Computed values

Ca2MgNi3N3 [Amm2] by a learned potential, quasi-harmonic to first order, at constant pressure, on a structure that the potential relaxed and DFT didn't -> constant-pressure heat capacity at 300 K from a machine-learning potential 180.9 J/(mol K)
Sc2InAl [Fm-3m] by a learned potential, quasi-harmonic to first order, at constant pressure, on a structure that the potential relaxed and DFT didn't -> constant-pressure heat capacity at 300 K from a machine-learning potential 95.6 J/(mol K)
HfOs2P2 [P-3m1] by PET-OMAD, quasi-harmonic to first order, at constant pressure, on a structure that the potential relaxed and DFT didn't -> constant-pressure heat capacity at 300 K from a machine-learning potential 113.0 J/(mol K)
orthorhombic Y₃Os [Pnma, #62] by a learned potential, quasi-harmonic to first order, at constant pressure, on a structure that the potential relaxed and DFT didn't -> constant-pressure heat capacity at 300 K from a machine-learning potential 97.6 J/(mol K)
orthorhombic Li₃FeO₄ [Cmmm, #65] by a learned potential, quasi-harmonic to first order, at constant pressure, on a structure that the potential relaxed and DFT didn't -> constant-pressure heat capacity at 300 K from a machine-learning potential 152.0 J/(mol K)
rhombohedral HfTiC₂ [R3̄m, #166] by PET-OMAD, quasi-harmonic to first order, at constant pressure (on a structure that the potential relaxed and DFT didn't) -> constant-pressure heat capacity at 300 K from a machine-learning potential 74.4 J/(mol K)
orthorhombic Cu₂S (copper(I) sulfide) [Pbcm, #57] by a learned potential, quasi-harmonic to first order, at constant pressure, on a structure that the potential relaxed and DFT didn't -> constant-pressure heat capacity at 300 K from a machine-learning potential 72.0 J/(mol K) [experiment: Cu2S (phase not stated): heat capacity 18.24 cal/(mol K) (298 K)]
orthorhombic CeCo₂B₆ [Immm, #71] by a learned potential, quasi-harmonic to first order, at constant pressure, on a structure that the potential relaxed and DFT didn't -> constant-pressure heat capacity at 300 K from a machine-learning potential 151.2 J/(mol K)
orthorhombic TiCoB₃ [Cmcm, #63] by a learned potential, quasi-harmonic to first order, at constant pressure, on a structure that the potential relaxed and DFT didn't -> constant-pressure heat capacity at 300 K from a machine-learning potential 80.0 J/(mol K)
orthorhombic RbCuO [Cmcm, #63] by PET-OMAD, quasi-harmonic to first order, at constant pressure (on a structure that the potential relaxed and DFT didn't) -> constant-pressure heat capacity at 300 K from a machine-learning potential 66.6 J/(mol K)
tetragonal NdNi₄As₃ [P4/mmm, #123] by a learned potential, quasi-harmonic to first order, at constant pressure, on a structure that the potential relaxed and DFT didn't -> constant-pressure heat capacity at 300 K from a machine-learning potential 193.6 J/(mol K)
tetragonal ZrGeSb [P4/nmm, #129] by PET-OMAD, quasi-harmonic to first order, at constant pressure (on a structure that the potential relaxed and DFT didn't) -> constant-pressure heat capacity at 300 K from a machine-learning potential 72.6 J/(mol K)
NdCuO2 [R-3m] by PET-OMat, quasi-harmonic to first order, at constant pressure (on a structure that the potential relaxed and DFT didn't) -> constant-pressure heat capacity at 300 K from a machine-learning potential 84.4 J/(mol K)
cubic Li₅Lu₃Pd₈ [Pm3̄m, #221] by a learned potential, quasi-harmonic to first order, at constant pressure, on a structure that the potential relaxed and DFT didn't -> constant-pressure heat capacity at 300 K from a machine-learning potential 374 J/(mol K)
Sm2AlGe2 [P4/mbm] by a learned potential, quasi-harmonic to first order, at constant pressure, on a structure that the potential relaxed and DFT didn't -> constant-pressure heat capacity at 300 K from a machine-learning potential 122.0 J/(mol K)
Cu3Au-type NbIr₃ by PET-OMAD, quasi-harmonic to first order, at constant pressure (on a structure that the potential relaxed and DFT didn't) -> constant-pressure heat capacity at 300 K from a machine-learning potential 96.4 J/(mol K)